{"compound": "Zn2SeS", "space_group": "R3m", "method": "G0W0 from r2SCAN (with r2SCAN's spin-orbit coupling added)", "calculated lowest direct energy gap at the G0W0 level including spin–orbit interaction [eV]": 2.89, "calculated Eg,dir − Eg (G0W0+SOC) [eV]": 0.00}
{"compound": "Zn2GaO2N", "space_group": "Cmc21", "system": "Mg_Ga defect", "method": "r2SCAN with HSE06 band edges", "zero-phonon energy for electron capture at a centre of charge 0 [eV]": 1.46, "relaxation energy for electron capture in charge state 0 [eV]": 0.36, "mean energy of the phonons coupled to electron capture by a center of charge 0 [meV]": 59, "lower limit of the Huang-Rhys parameter for electron capture at q = 0": 6.1, "classical CC-diagram barrier to nonradiative electron trapping by a defect of charge 0 [eV]": 0.85, "PL peak position for radiative electron capture by the 0 charge state [eV]": 1.10}
{"compound": "BaAgBiSe3", "space_group": "P21/m", "system": "p-type transport", "method": "HSE06+SOC", "Seebeck coefficient at 600 K and a carrier concentration of 1e+18 cm⁻³ [μV K⁻¹]": 648, "Seebeck coefficient at 600 K and a carrier concentration of 1e+19 cm⁻³ [μV K⁻¹]": 450, "Seebeck coefficient at 600 K and a carrier concentration of 1e+20 cm⁻³ [μV K⁻¹]": 251, "Seebeck coefficient at 600 K and a carrier concentration of 1e+21 cm⁻³ [μV K⁻¹]": 58}
{"compound": "Y10RuGa3", "space_group": "P63/mmc", "method": "r²SCAN", "Ga 4p orbital occupancy per atom": 2.5, "occupied Ga 4p band center relative to the Fermi level [eV]": -1.73}
{"compound": "BaSrPtAg", "space_group": "F-43m", "method": "r²SCAN", "R at λ = 450 nm [%]": 49, "R at λ = 550 nm [%]": 48, "R at λ = 633 nm [%]": 49, "R at λ = 650 nm [%]": 49}
{"compound": "Zr2Pd2GaBi(0 0 1)", "space_group": "I-42d", "system": "outermost layer half a layer of Pd, subsurface Zr, from the bulk band edges", "method": "HSE06", "E_vac − E_CBM [eV]": 3.70}
{"compound": "Eu4MgSe2Te3", "space_group": "R3m", "method": "PBEsol", "lowest optical phonon frequency at Γ (imaginary shown as negative) [1/cm]": 38.81}
{"compound": "D03 FeCo3", "system": "at 600 kelvin", "method": "r²SCAN", "median mean free path of heat-carrying phonons [nm]": 11, "median speed of heat-carrying phonons [km s⁻¹]": 2.6, "median τ of heat-carrying phonons [ps]": 4.0}
{"compound": "Ca2Ir4GaGe3", "space_group": "P-4m2", "method": "r²SCAN", "width of the energy range where the principal components of Re ε differ in sign [eV]": 0.00, "mean imaginary part of the interband dielectric function from 800 to 2500 nm": 37}
{"compound": "Mg3Pt2In", "space_group": "Fd-3m", "method": "r²SCAN", "optical absorption per unit volume of a small spherical particle in water between 400 and 700 nm [μm²/μm³]": 17, "optical absorption per unit volume of a small spherical particle in water between 700 and 1350 nm [μm²/μm³]": 4.3}
{"compound": "Sr3Mg3In8", "space_group": "Immm", "method": "r²SCAN", "width of the energy range where the principal components of Re ε differ in sign [eV]": 0.00, "mean imaginary part of the interband dielectric function from 800 to 2500 nm": 35}
{"compound": "Sr2MnSb2", "space_group": "Pnma", "method": "r2SCAN+rVV10", "energy offset ΔE to the next same-spin valence band [eV]": 0.13}
{"compound": "SrMg2Sb2(0001) [P-3m1]/AgBr(111) [Fm-3m] junction", "method": "r2SCAN+rVV10", "work of separation W_sep [J/m2]": 0.98, "shortest interatomic distance across the interface [Å]": 2.66, "dipole-induced potential shift at the interface [eV]": -1.03}
{"compound": "Pd6Sb2Se", "space_group": "P-62m", "method": "r²SCAN", "optical absorption per unit volume of a small spherical particle in water between 400 and 700 nm [μm²/μm³]": 21, "optical absorption per unit volume of a small spherical particle in water between 700 and 1350 nm [μm²/μm³]": 6.1}
{"compound": "AlB2-type lutetium diboride", "method": "HSE06+D3", "formation energy [eV atom⁻¹]": -0.81}
{"compound": "PbZrO4", "space_group": "I41/a", "method": "r²SCAN", "axial strain εa (%) at a volume strain of 1%": 0.26, "percentage lattice strain Δc/c at 1% volume dilatation": 0.48}
{"compound": "ZrPd5Au2", "space_group": "Pbam", "method": "r²SCAN", "unscreened Drude plasma energy [eV]": 3.79, "minimum Drude plasma frequency over polarization directions [eV]": 3.08, "Q_LSP (−ε′/ε″) at 633 nm": 0.10, "total solar absorptance of an opaque surface [%]": 39, "daylight transmittance of a 10 nm film [%]": 20, "width of the energy range where the principal components of Re ε differ in sign [eV]": 0.00}
{"compound": "RbSmMgS3", "space_group": "P21/m", "system": "2p3/2 core orbital of magnesium", "method": "HSE06", "core-electron binding energy (CEBE) measured from the VB top [eV]": 48.75}
{"compound": "a-Ge–Sb–Se (31 at.% Ge, 31 at.% Sb and 38 at.% Se)", "method": "r2SCAN+rVV10", "remark": "a learned potential made the glass", "gravimetric density [g/cm3]": 5.194, "Young's modulus [GPa]": 28.551, "average CN": 2.973, "mean bond length [Å]": 2.594, "ΔEf [eV atom⁻¹]": -0.050}
{"compound": "Sc6ZrTi", "space_group": "Pmm2", "method": "rSCAN", "density of electronic states g(E) within roughly 0.2 eV on either side of the Fermi level [states/eV per atom]": 1.803, "largest atomic spin magnetic moment [μB]": 0.015}
{"compound": "Zr5FePb3", "space_group": "P63/mcm", "method": "r²SCAN", "Pb 6p orbital occupancy per atom": 3.0, "occupied Pb 6p band center relative to the Fermi level [eV]": -2.61}
{"compound": "CaLa2Bi2", "space_group": "P4/mbm", "method": "r2SCAN+rVV10", "magnitude of the La quadrupole coupling constant [MHz]": 37.1, "max. NQR freq. (La) [MHz]": 7.79, "electric field gradient Vzz at Bi [×10²¹ V/m²]": 4.53, "ηQ(Bi)": 0.34, "magnitude of the Bi quadrupole coupling constant [MHz]": 46.2, "max. NQR freq. (Bi) [MHz]": 7.62}
{"compound": "distorted-rutile niobium dioxide", "space_group": "I41/a", "system": "at 1.5 GPa", "method": "r²SCAN", "remark": "without LO-TO splitting", "ω_max(Γ) [1/cm]": 783}
{"compound": "TaVC2", "space_group": "R-3m", "method": "r²SCAN", "axial strain εa (%) at a volume strain of 1%": 0.34, "percentage lattice strain Δc/c at 1% volume dilatation": 0.32}